First-principles data

PET-OMat-S (machine-learned potential) gives K2CeCu2S4 [C2/m] a cell volume (18 atoms) of 411.4 Å³.
PET-MAD-S 1.6 (machine-learned potential) predicts that ordered Sn0.25Ge0.5625Si0.1875 [No. 156] has a cell volume of 405.2 Å³ and a number of atoms in the cell of 16.
r2SCAN+rVV10 predicts that MnGe2Se4 [R-3m] has a cell volume (hexagonal axes) of 457.6 Å³ and a number of atoms in the cell of 21.
DFT (PBEsol) gives Ti4Ir [No. 87] a cell volume of 154.7 Å³ and a number of atoms in the cell of 10.
PET-OMat-S (machine-learned potential) predicts that indium(I) selenide (In2Se) [No. 194] has a cell volume (6 atoms) of 180.9 Å³.
DFT (PBE) predicts that UFe2Si2 [No. 139] has a cell volume (Z = 2) of 145.1 Å³.
PBE+U gives K3PdNiO4 [Cmcm] a cell volume of 639.4 Å³, a number of formula units Z of 4 and a volume per atom of 17.76 Å³.
HISS predicts that Nb3Ge5As [C2] has a cell volume of 284.3 Å³ and a number of atoms in the cell of 18.